{"compound": "Ge6S5Te", "space_group": "C2/m", "method": "DFT (r2SCAN)", "average Ge-site bond length (6 nearest neighbors) [angstrom]": 2.784}